Computed values

- Pnma YScO3(100) on Fm-3m PbSe(110): r2SCAN+rVV10 with HSE06 band edges VBM of YScO₃ relative to PbSe -2.73 eV
- NbPt2Se3 in P21/m: r2SCAN+rVV10 mean Pt Bader volume 19.4 Å³, mean Nb Bader volume 12.8 Å³, mean Se Bader volume 25.9 Å³
- MoZrO₄(310) surface in Cmmm: r2SCAN E_surf 1.22 J/m²
- HgPb₄Se₅ in I4/mmm: r2SCAN+rVV10 plasma frequency ωp 0.73 eV, RMS Fermi velocity 3.94 ×10⁵ m/s, ρλ 396 ×10⁻¹⁶ Ω m², smallest intraband plasma frequency 0.64 eV, max. plasma freq. 0.88 eV, figure of merit ρλ along the optimal transport axis 326 ×10⁻¹⁶ Ω m²